Calculated properties

Calculations on Tb2Mg3Ni2 [Cmmm] with r2SCAN yield an average QTAIM charge of Tb of 1.28 e, an average QTAIM charge of Mg of 0.17 e and an average QTAIM charge of Ni of -1.54 e. Calculations on IrPt3Ge4 [Pm] with r2SCAN yield a B0 of 173 GPa. With DD-RSH-CAM, we obtain for a v_Mo center in ZnMoTeO6 [P2_12_12] a transition level (-2/-6) above Ev of 3.40 eV and a transition level (-2/-6) below Ec of 1.62 eV. Calculations on a bilayer with SnO on top of Bi2Te2S with HSE06 with r²SCAN's spin-orbit shift yield a calculated energy gap of the top layer of 3.96 eV. Calculations on CuAu-I-type platinum manganese with revTPSS yield a highest magnetic moment on any atom of 3.68 Bohr magnetons, a magnetization of 0.00 T, an absolute spin polarisation at the Fermi level of 0.00 % and a FM stabilisation energy against the most favourable competing order of -330 meV per magnetic atom. In experiments on it, the ordered moment is 4.3 μB (tetragonal, for Mn, 290 K). Calculations on Li2Mg10N3F13 [I4/mmm] with r²SCAN+rVV10 yield a V/N of 10.4 Å³ per atom. Calculations on a W_Ag center in silver [Fm-3m] (1 in 27) with r²SCAN-L (remark: doubtful: it includes the strain energy of another functional's geometry) yield a ΔE_sub of 3.87 eV. Calculations on Y4Pt3Ga [Pmm2] (+2% biaxial strain in the (001) plane, other dimensions held) with LDA yield a density of states N(E) averaged over approximately EF ± 0.2 eV of 0.690 states/eV per atom. With HSE06, we obtain for the (110) facet of HgP2 [Pna2_1] (outermost layer Hg, subsurface HgP2, from the bulk band edges) a surface ionization potential of 5.16 eV. Calculations on Cs2AgAlAs2 [Ibam] with r²SCAN+rVV10 yield a calculated bandgap of 1.20 eV. Calculations on CaY2AlO [P4/mmm] with HSE06 yield a B0 of 78 GPa. With r²SCAN shifted to the HSE06 gap, we obtain for Cs2KTlF6 [Fm-3m] a direct-transition absorption onset at α = 10 × 10⁴ cm⁻¹ of 6.84 eV, a 589 nm absorption coefficient due to k-conserving transitions of 0.00 per μm and an ideal PCE at 0.5 μm absorber thickness (direct transitions only) of 0.0 %.